First-principles data

KBaAu$_4$ in P6/mmm, No. 191
functional: r²SCAN+rVV10
transport spin polarization (negative if minority spins dominate): 0.0 %
rms Fermi velocity: 9.27 10⁵ m/s
minimum plasma frequency over all directions: 2.81 eV
resistivity–mean free path product: 26.6 10⁻¹⁶ Ω m²
ρλ along the best axis: 21.2 10⁻¹⁶ Ω m²
ρλ along the worst axis: 54.7 10⁻¹⁶ Ω m²

Y$_3$Co$_2$Si$_3$ in Cmcm, No. 63
functional: r2SCAN meta-GGA
calculated density: 5.33 g/cm³
E$_{hull}$ (compound itself excluded from the hull): 22 meV per atom
cohesive energy: 5.21 eV per atom
Fermi-level density of states: 0.32 per eV per atom

LaNiPb in P6$_3$/mmc, No. 194
functional: r2SCAN meta-GGA
volume: 25 Å^3/atom

Li$_4$SiO$_4$ in P-42$_1$c, No. 114
functional: HSE06 hybrid DFT
calculated minimum direct band gap: 7.15 eV
calculated density: 2.25 g/cm³
E$_{hull}$ (compound itself excluded from the hull): 54 meV per atom
experiment: Li4SiO4 (orthorhombic): density 2.33 g/cm³

IrB$_3$S$_3$ in R-3, No. 148
functional: HSE06 hybrid DFT
calculated minimum direct band gap: 3.46 eV

Ti2AlN in P63/mmc
functional: r²SCAN, for the best-conducting or the mean polarisation
remark: above a zero of ε1 at 0.78 eV that is too damped to count
lowest plasmon energy for the electric field along the most conductive direction or averaged over directions: 15.35 eV

AlB2-type MoB$_2$
functional: r2SCAN meta-GGA
average DOS within approximately ±0.2 eV of the Fermi level: 0.475 states/eV per atom
average electron speed at the Fermi level: 6.690 10⁵ m/s

CrMoN$_3$ in P4/nmm, No. 129
functional: r2SCAN meta-GGA
magnetization M: 0.0 μ_B/atom

KIO$_3$ in Pna2$_1$, No. 33
functional: r2SCAN meta-GGA
hydrostatic piezoelectric coefficient d$_h$: 11.3 pC/N
minimum principal piezoelectric strain coefficient for a field along the polar axis: -17.1 pC/N
maximum shear-mode piezoelectric charge coefficient: 28.8 pC/N
k²_max (thickness-shear mode): 11.1 %

TiNbTc in Pnma, No. 62
functional: r2SCAN meta-GGA
E$_{form}$: -0.4 eV per atom

AgBi$_2$O$_2$I$_3$ in P4/nmm, No. 129
functional: HSE06 hybrid DFT
calculated minimum direct band gap: 1.87 eV

MnP-type FeAs in Pnma, No. 62
functional: r2SCAN meta-GGA
site magnetic moment (max.): 2.02 Bohr magnetons
saturation magnetic polarisation J$_s$: 0.00 T
Fermi-level spin polarization magnitude: 0.0 %
min(E$_{non}$-FM) − E$_{FM}$: -148.3 meV per magnetic atom
experiment: ordered moment 0.5 μB (MnP type, for Fe, double-helical spin order)

ZrSiC2 in R3m
functional: DFT (PBEsol)
direction-averaged hole mass m$_h$ (harmonic mean): 0.759 m₀

Ba$_6$Mn$_2$PdTe$_3$O$_{18}$ in P-3m1, No. 164
functional: r²SCAN+U
calculated density: 6.75 g/cm³
E$_{hull}$ (compound itself excluded from the hull): 15 meV per atom

Ba$_2$BiSbAs in Imm2, No. 44
functional: r2SCAN meta-GGA
calculated density: 6.51 g/cm³
E$_{hull}$ (compound itself excluded from the hull): 39 meV per atom
cohesive energy: 3.36 eV per atom
Fermi-level density of states: 0.41 per eV per atom

NbCo$_2$Zn in Fm-3m, No. 225
functional: r2SCAN meta-GGA
shear modulus: 99 GPa
E: 250 GPa